crystal & symmetry & functional & remark & result \\
\hline
film of NiZr on a-Al2O3 & - & r2SCAN with HSE06 band edges & a learned potential made the glass; doubtful & φBp 4.622 eV \\
NiMn2WO6 & R3 & r2SCAN+U & - & magnetic moment per atom 0.00 μB per atom \\